revPBE gives rock-salt SnTe in Fm-3m a C33 of 105 GPa, a C44 of 16.4 GPa and a C66 of 16.4 GPa. In the lab, it shows a C44 of 9.69 GPa (298 K).